InCsTeBrClO₃ [P1̄, No. 2], temperature: 300
functional: Boltzmann equation in PET-MAD, on a structure that the potential relaxed and DFT didn't
wave-like tunneling fraction of κ_L at 300 K from the Boltzmann transport equation with a machine learning potential: 28.71 %
MLIP-BTE ratio of four-phonon to total scattering for heat-conducting modes at T = 300 K: 13.4 %
Λ_50 at 300 K (phonon BTE, MLIP): 6.3 nm
MLIP lattice thermal conductivity in the a direction at 300 K from the phonon BTE: 0.54 W/(m K)
MLIP-BTE κ_l ∥ b at 300 K: 0.79 W/(m K)
c-axis lattice thermal conductivity at 300 K from the Boltzmann transport equation with a machine-learned potential: 0.39 W/(m K)

GdYO2S [P3m1], temperature: 300
functional: Boltzmann equation in PET-OMat, on a structure that the potential relaxed and DFT didn't
wave-like tunneling fraction of κ_L at 300 K from the Boltzmann transport equation with a machine learning potential: 0.93 %
MLIP-BTE ratio of four-phonon to total scattering for heat-conducting modes at T = 300 K: 4.3 %
Λ_50 at 300 K (phonon BTE, MLIP): 57.9 nm
MLIP lattice thermal conductivity in the a direction at 300 K from the phonon BTE: 12.02 W/(m K)
MLIP-BTE κ_l ∥ b at 300 K: 12.02 W/(m K)
c-axis lattice thermal conductivity at 300 K from the Boltzmann transport equation with a machine-learned potential: 7.74 W/(m K)